Calculated properties

When ZnCoCr₄O₈ (space group No. 216) is calculated with r2SCAN+U, the net moment per formula unit is 0.00 μB.

We ran r2SCAN on ThFeSi₃ (space group No. 107) and found that its net moment per formula unit is 0.00 μB.

We ran r2SCAN on K₈Ba₇Nb₈PoS₃₂ (space group No. 1) and found that its net moment per formula unit is 0.00 μB.

We ran PBE on Sr₂CdAs₂ (space group No. 36) and found that its net moment per formula unit is 0.00 μB.